First-principles data

compound  symmetry  case  method  lattice contribution to the thermal conductivity along a within one grain of size 100 nm [W m-1 K-1]  κL along b in a single 100 nm grain [W m-1 K-1]  lattice thermal conductivity along the c axis within a single 100 nm grain [W m-1 K-1]
Ba3Al10TiO20  C2/m  at 300 K  r2SCAN  2.9  2.4  3.4
Ca₃Al₂O₆  I4/mmm  at a temperature of 600 K  r2SCAN  4.5  4.5  2.4